First-principles data

r2SCAN+U run on La3NiAl2O9 in P321 finished: Poisson ratio = 0.28, density = 6.74 g/cm³, hydrostatic bulk modulus = 190 GPa